Formula, Space group, System, Method, Remark, Result, experiment
BaTiAs2O8, P-3, +4.5% biaxial strain in the (0001) plane, HSE06 hybrid DFT, -, calculated bandgap energy 4.22 eV, -
FeRuRhSn, F-43m, -, r2SCAN meta-GGA, -, net magnetization 0.92 T; spin polarization of the density of states at the Fermi level -30 %, -
CaMgSn6, P4/mmm, -, r2SCAN meta-GGA, -, electron occupation of the 5s subshell per tin atom 1.7; occupied Sn 5s band center relative to the Fermi level -6.79 eV; electron occupation of the 5p subshell per tin atom 2.7; occupied Sn 5p band center relative to the Fermi level -3.10 eV, -
Pb2CoPuO6, C2/m, -, HSE06 hybrid DFT, -, calculated direct gap Eg^dir 1.95 eV, -
Zr5Si2Sb2, Cmce, -, r2SCAN meta-GGA, -, "unscreened Drude plasma frequency ħω_p 2.03 eV; minimum principal-axis bare plasma energy ħω_p,min 1.81 eV; lowest-energy plasmon 17.29 eV; solar-weighted absorptance of an optically thick sample 48 %; VLT (10 nm film) 31 %; width of the energy range where the principal components of Re ε differ in sign 0.00 eV", -
cadmoselite (CdSe), -, at 0.5 GPa, GLLB-SC, -, calculated min. direct gap 1.482 eV, "CdSe (hexagonal, P63mc) at ambient pressure: band gap 1.74 eV"
CrRh6Sn, P4/mmm, -, rVV10, -, formation energy -0.18 eV atom⁻¹, -
PdPtP, Pnma, -, r2SCAN meta-GGA, -, electric field gradient Vzz at P -3.21 ×10²¹ V/m²; (Vxx − Vyy)/Vzz at the P site 0.21, -
Co2B, Pnma, -, r2SCAN meta-GGA, -, magnetic moment 0.72 μB per atom, "Co2B (Al2Cu type, I4/mcm): saturation moment per atom 0.507 μB (bulk magnetic measurements)"
RbMnPuBr6, P-31c, -, r2SCAN+U+rVV10, -, conduction-band density-of-states effective mass 9.5 mₑ; Nc at 300 K 7.3e+20 per cm³; spacing of the two lowest conduction bands in the spin channel of the CBM 0.00 eV; DOS effective mass m*_DOS (holes) 20 mₑ; 300 K effective density of valence-band states NV 2.2e+21 per cm³; energy offset ΔE to the next same-spin valence band 0.15 eV, -
Ag2In2SiSe6, Cc, -, r2SCAN+rVV10 and r2SCAN, signs depend on the cell's orientation, piezoelectric modulus e31 -0.02 C/m2; piezoelectric modulus e32 0.08 C/m2; piezoelectric modulus e33 -0.31 C/m2; piezoelectric modulus e35 -0.12 C/m2, -
rock salt PaC, -, -, "Eliashberg theory (on r2SCAN's linear response, with PBEsol's spin-orbit correction)", -, "Sommerfeld constant from r2SCAN with any spin-orbit coupling correction included 5.75 mJ/(mol K²); superconducting transition temperature from anisotropic Eliashberg theory in r2SCAN, including any correction for spin-orbit coupling 7.2 K; electron-phonon coupling constant 0.63; r2SCAN-based isotropic Migdal–Eliashberg critical temperature corrected for spin-orbit interaction where applicable 5.4 K; spread of the SC gap Δ(k) over the FS (r2SCAN, incl. any SOC correction) 82 %; clean-limit λL (r2SCAN, SOC-corrected where applicable) 46 nm", -
Ba2Rh3Sn, R-3m, -, r2SCAN meta-GGA, -, 11 component of the elastic stiffness tensor in Voigt notation 133 GPa; 12 component of the elastic stiffness tensor in Voigt notation 45.8 GPa; 13 component of the elastic stiffness tensor in Voigt notation 67.5 GPa; 33 component of the elastic stiffness tensor in Voigt notation 172 GPa; 44 component of the elastic stiffness tensor in Voigt notation 25.3 GPa; 14 component of the elastic stiffness tensor in Voigt notation 5.4 GPa, -
LuNi2Si2(001) slab, I4/mmm, "outermost layer Si, subsurface 2 Ni", r2SCAN meta-GGA, -, work function φ 4.55 eV, -
SrMg2TeO6, R-3, -, AFQMC, -, E_coh per atom 4.706 eV atom⁻¹, -
BaAuInGe2, I4mm, -, r2SCAN meta-GGA, "metallic, and in good metals electrons carry most of the heat", "Wiedemann–Franz estimate of κe at T = 300 K 42 W m-1 K-1; K/G 2.20; longitudinal sound velocity 3.55 km/s; vt 1.89 km/s; vm 2.11 km/s; Debye temp. 216 K; κL,min 0.48 W m-1 K-1", -
wurtzite AlN, P63mc, "Ge on Al's site, in the growth that favours it most", r2SCAN with HSE06 band edges, -, formation energy at the VBM for charge state +1 -1.93 eV; formation energy at the VBM for charge state -1 7.65 eV; formation energy at the VBM for charge state -2 13.56 eV; formation energy at the VBM for charge state -3 19.64 eV, -
Mn4P6ON12, I-43m, at 600 K, r2SCAN meta-GGA, -, Λ_median of heat-carrying phonons 130 nm; median phonon group velocity (heat-carrying modes) 4.1 km/s; median relaxation time of heat-carrying phonons 23 ps, -
Ho2Te4O11, C2/c, at 600 K, r2SCAN meta-GGA, -, phononic part of the thermal conductivity for heat flow along the crystallographic a axis 1.9 W m-1 K-1; lattice thermal conductivity κl in the b direction 1.5 W m-1 K-1; lattice part of the thermal conductivity along c 1.5 W m-1 K-1, -
GaP(110) (F-43m) covered by WS2(0001) (P63/mmc), -, -, r2SCAN+rVV10 with HSE06 band edges, -, valence band offset ΔEv (positive if lower in GaP) 0.41 eV; conduction band offset ΔEc (positive if lower in GaP) -0.30 eV, -
ZnAu2(CN)4, C2/c, -, HSE06 hybrid DFT, -, calculated direct gap Eg^dir 3.26 eV, -
CaZnMn3Si5O15, P-1, -, r2SCAN+U, -, energy offset ΔE to the next same-spin valence band 0.24 eV, -
CuSnBiTe3(100) slab, P21/m, 9.0 Å film, BEEF-vdW, doubtful: it includes the strain energy of another functional's geometry, surface energy γ 0.29 J/m^2, -
Hf2ZrCo, Cmc21, "-2.4% uniaxial strain along [100], other dimensions held", r2SCAN-L, -, D(E) averaged from about 0.2 eV below to about 0.2 eV above EF 1.164 states/eV per atom, -